First-principles data

[optB88-vdW] SnCl3Br [Pmn2_1]: lowest Γ-point phonon frequency excluding acoustic modes (imaginary reported as negative) = 16.69 1/cm
[PET-OMat-S (machine-learned potential)] YNi4Al [Cmmm]: lowest Γ-point phonon frequency excluding acoustic modes (imaginary reported as negative) = 112.2 1/cm
[DFT-PBEsol] MgSiN2 [I-42d], at 15 GPa: lowest Γ-point phonon frequency excluding acoustic modes (imaginary reported as negative) = 300.0 1/cm, mean electronic dielectric constant ε_∞ = 4.442, polarization-averaged long-wavelength refractive index = 2.108, refractive index difference n_e − n_o = 0.086
[PET-OMAD-S (machine-learned potential)] Y2RhAgAl4 [Amm2]: lowest Γ-point phonon frequency excluding acoustic modes (imaginary reported as negative) = 103.2 1/cm
[HISS] VAl3 [Pm-3m], at 12 GPa: lowest Γ-point phonon frequency excluding acoustic modes (imaginary reported as negative) = 287.0 1/cm
[DFT-PBEsol] Ga3NPSb [P3m1], at 4 GPa: lowest Γ-point phonon frequency excluding acoustic modes (imaginary reported as negative) = 38.12 1/cm
[DFT-PBEsol] Ge2N2O [Imm2], +1% biaxial strain in the (100) plane: lowest Γ-point phonon frequency excluding acoustic modes (imaginary reported as negative) = 175.3 1/cm, mean electronic dielectric constant ε_∞ = 4.133, polarization-averaged long-wavelength refractive index = 2.033 [lab value: Ge2N2O (phase not stated): refractive index = 1.8 (film, GeO2 layer nitrided by long ammonia anneal)]
[PET-OMat-S (machine-learned potential)] BaEu4Cd [P4/mmm]: lowest Γ-point phonon frequency excluding acoustic modes (imaginary reported as negative) = 29.85 1/cm
[PET-MAD-S 1.6 (machine-learned potential)] RbK2H3 [Immm]: lowest Γ-point phonon frequency excluding acoustic modes (imaginary reported as negative) = -239.4 1/cm
[DFT-r2SCAN] LaGaSe2 [P21], +2% biaxial strain in the (001) plane: lowest Γ-point phonon frequency excluding acoustic modes (imaginary reported as negative) = 62.41 1/cm
[DFT-HSE06] wurtzite MgSe [P63mc], -3% biaxial strain in the (10-10) plane: lowest Γ-point phonon frequency excluding acoustic modes (imaginary reported as negative) = 56.43 1/cm
[SevenNet-0 (machine-learned potential)] PtSe [R3m]: lowest Γ-point phonon frequency excluding acoustic modes (imaginary reported as negative) = 20.42 1/cm
[DFT-r2SCAN] WAlO4 [C2/m], -1% biaxial strain in the (001) plane: lowest Γ-point phonon frequency excluding acoustic modes (imaginary reported as negative) = 159.5 1/cm
[DFT-PBEsol] KBC [P6_3/mmc]: lowest Γ-point phonon frequency excluding acoustic modes (imaginary reported as negative) = 103.8 1/cm
[rVV10] C6H8O2 [C2/c]: lowest Γ-point phonon frequency excluding acoustic modes (imaginary reported as negative) = 39.39 1/cm
[DFT-PBEsol] Ag3Bi [Pmmn], on the lattice of Ag3Sb: lowest Γ-point phonon frequency excluding acoustic modes (imaginary reported as negative) = 55.02 1/cm
[DFT-PBEsol] Sr2CaO3 [P-3m1]: lowest Γ-point phonon frequency excluding acoustic modes (imaginary reported as negative) = 99.19 1/cm, mean electronic dielectric constant ε_∞ = 3.895, average linear CTE at room temperature = 12.86 ppm/K, basal-plane linear expansion coefficient α_⊥ at room temperature = 13.03 ppm/K, c-axis coefficient of thermal expansion (CTE) at room temperature = 12.52 ppm/K, Gruneisen gamma at room temperature = 1.653
[DFT-HSE06] La3AuGa2 [P4/mmm], -0.75% biaxial strain in the (001) plane: lowest Γ-point phonon frequency excluding acoustic modes (imaginary reported as negative) = 42.97 1/cm
[DFT-HSE06] Sr2AlO4 [I4/mmm]: lowest Γ-point phonon frequency excluding acoustic modes (imaginary reported as negative) = 124.8 1/cm
[MACE-MPA-0 (machine-learned potential)] BaSm2O3 [P-3m1], on the lattice of BaLa2O3: lowest Γ-point phonon frequency excluding acoustic modes (imaginary reported as negative) = 53.48 1/cm
[DFT-r2SCAN] ZrNbSi2Sb2 [P4mm]: lowest Γ-point phonon frequency excluding acoustic modes (imaginary reported as negative) = 110.5 1/cm
[DFT-HSE06] CoB [Pnma], +1.5% shear strain between [001] and [010]: lowest Γ-point phonon frequency excluding acoustic modes (imaginary reported as negative) = 193.5 1/cm
[DFT-PBEsol] Al2NP [R3m], -1.5% biaxial strain in the (0001) plane: lowest Γ-point phonon frequency excluding acoustic modes (imaginary reported as negative) = 146.7 1/cm
[N12] Sb2O2Se [I4/mmm]: lowest Γ-point phonon frequency excluding acoustic modes (imaginary reported as negative) = -86.37 1/cm